Calculated properties

ordered Cs0.25Rb0.75GdSe2 (space group R-3m) was studied in r2SCAN, where its bulk modulus B0 equals 38 GPa.
Holes in Ba2WS5 (space group I4mm) was studied in r2SCAN with spin–orbit coupling (remark: The undoped crystal's own electrons and holes change the coefficient by 10 μV/K or more up to 10¹⁸ per cm³ at 600 K and up to 10¹⁹ at 900 K, and the second set's often at heavier doping and lower temperature too. Those values hang on the gap, and on giving electrons and holes the same relaxation time. r2SCAN usually makes a gap too narrow. HSE06 gives these bands a gap of 1.20 eV), where its peak relaxation-time-normalized power factor at 300 K equals 4.9 ×10¹⁰ W/(m K² s), its peak relaxation-time-normalized power factor at 600 K equals 16 ×10¹⁰ W/(m K² s) and its peak relaxation-time-normalized power factor at 900 K equals 30 ×10¹⁰ W/(m K² s).
the La0.5Bi0.5InO3/SrZrO3 interface on a (001) SrZrO3 substrate was studied in a dielectric-dependent hybrid with spin–orbit coupling (remark: this method failed a lab check: barrier for electrons), where its CBO (second layer − the first layer) equals 0.942 eV.
Within r2SCAN, Ca2PdF6 (space group Cmce) (remark: without LO-TO splitting) is found to have a highest optical phonon frequency at Γ of 538 cm⁻¹.
Within r2SCAN, La2Ni4AuSb3 (space group P-4m2) is found to have an atomic volume of 20 A^3/atom.
Within SG4, InCuS (space group R-3m) (remark: doubtful: it includes the strain energy of another functional's geometry) is found to have an E_f of 0.0 eV atom⁻¹.
Ir5LiAl4 (space group P4/mmm) was studied in LAK, where its mean density of states in a window of roughly ±0.2 eV centred on EF equals 0.239 states/eV per atom.
Within r2SCAN, Zn3Ga2Al3 (space group Immm) is found to have an elastic stiffness C44 of 11.3 GPa, an elastic stiffness C55 of 10.7 GPa and an elastic stiffness C66 of 15.1 GPa.
Ba2Pd4Sn3As (space group P-4m2) was studied in r2SCAN, where its absorption cross section per particle volume (C_abs/V) for a small sphere immersed in water, 400 to 700 nm equals 31 μm²/μm³ and its absorption cross section per particle volume (C_abs/V) for a small sphere immersed in water, 700 to 1350 nm equals 4.8 μm²/μm³.
HgCd5O6 (space group C2/m) was studied in GW (G0W0 from HSE06), where its Z(VBM) equals 0.76 and its quasiparticle weight at the conduction band minimum equals 0.83.
In(NO3)3·5H2O (space group C2/c) was studied in r2SCAN+rVV10, where its average Bader volume of In equals 11.2 Å^3, its average Bader volume of N equals 5.7 Å^3, its average Bader volume of H equals 1.6 Å^3 and its average Bader volume of O equals 15.4 Å^3.
Conduction-band electrons in ordered Ba0.5Sr0.5TiO3 (space group P4/mmm) was studied in r2SCAN with spin–orbit coupling, where its peak relaxation-time-normalized power factor at 300 K equals 26 ×10¹⁰ W/(m K² s), its peak relaxation-time-normalized power factor at 600 K equals 67 ×10¹⁰ W/(m K² s) and its peak relaxation-time-normalized power factor at 900 K equals 100 ×10¹⁰ W/(m K² s).
Sr2CdSbP (space group Cmc2_1) was studied in r2SCAN+rVV10, where its energy above the convex hull equals 3 meV per atom, its E_coh equals 3.37 eV atom⁻¹, its ρ_calc equals 4.88 g/cc and its energy of formation including the spin-orbit interaction equals -1.061 eV atom⁻¹.
Chevrel-phase Mo3Te4 was studied in r2SCAN, where its Mo 4d contribution to N(EF) in states per eV per Mo atom equals 0.37, its Te 5s contribution to N(EF) in states per eV per Te atom equals 0.008 and its Te 5p contribution to N(EF) in states per eV per Te atom equals 0.24.
Within r2SCAN, Ca2TiSnSi2O10 (space group P-1) is found to have an energy above the convex hull of 1 meV per atom, an E_coh of 6.15 eV atom⁻¹, a ρ_calc of 4.05 g/cc and an energy of formation including the spin-orbit interaction of -3.035 eV atom⁻¹.
Within PET-OMAD-S (machine-learned potential), KAlS3 (space group Cmc21) is found to have an atomic volume of 24 A^3/atom.
Within r2SCAN, MgCu4Bi (space group F-43m) is found to have an absorption cross section per particle volume (C_abs/V) for a small sphere immersed in water, 400 to 700 nm of 14 μm²/μm³ and an absorption cross section per particle volume (C_abs/V) for a small sphere immersed in water, 700 to 1350 nm of 3.4 μm²/μm³.
Li4Ce3AgSe8 (space group R-3m) was studied in r2SCAN, where its energy above the convex hull equals 52 meV per atom, its E_coh equals 4.15 eV atom⁻¹ and its ρ_calc equals 5.20 g/cc.
the hexagonal BN (0001)/tetragonal CuInS2 (101) interface was studied in r2SCAN+rVV10, where its work of separation W_sep equals 0.24 J/m2, its shortest interatomic distance across the interface equals 3.03 Å and its interface dipole barrier equals -0.23 eV.
P-type transport in YCuSnSe2S (space group Cmcm) was studied in HSE06 with spin–orbit coupling, where its maximum PF/τ at 300 K with a Seebeck coefficient of at least 100 μV/K in magnitude equals 15 ×10¹⁰ W/(m K² s).
ZrAg2In (space group P2/m) was studied in HSE06, where its lowest zone-center optical phonon frequency (negative if imaginary) equals 31.67 cm⁻¹.
V2WRu (space group Fm-3m) was studied in r2SCAN, where its density of states at the Fermi energy including spin-orbit interaction equals 0.29 per eV per atom and its E_coh (SOC) equals 5.98 eV atom⁻¹.
BC3N (space group R3m) was studied in r2SCAN, where its ρ_calc equals 3.50 g/cc, its energy relative to competing phases equals 199 meV per atom and its E_coh equals 7.12 eV atom⁻¹.
Within r2SCAN with spin–orbit coupling, Tl2PbZrS4 (space group C2/c) (remark: The undoped crystal's own electrons and holes change the coefficient by 10 μV/K or more up to 10¹⁸ per cm³ at 900 K, and the second set's often at heavier doping and lower temperature too. Those values hang on the gap, and on giving electrons and holes the same relaxation time. r2SCAN usually makes a gap too narrow. HSE06 gives these bands a gap of 1.19 eV) is found to have an electrical conductivity per relaxation time σ/τ of the undoped material in its most conductive direction at 600 K of 0.00045 ×10¹⁸ per Ω m s, an electrical conductivity per relaxation time σ/τ of the undoped material in its most conductive direction at 900 K of 0.016 ×10¹⁸ per Ω m s, a relaxation-time-normalized conductivity at 600 K (undoped, second-highest principal value) of 0.00029 ×10¹⁸ per Ω m s, a relaxation-time-normalized conductivity at 900 K (undoped, second-highest principal value) of 0.011 ×10¹⁸ per Ω m s, an undoped conductivity-to-relaxation-time ratio in the third most conductive principal direction at 600 K of 0.00027 ×10¹⁸ per Ω m s and an undoped conductivity-to-relaxation-time ratio in the third most conductive principal direction at 900 K of 0.0097 ×10¹⁸ per Ω m s.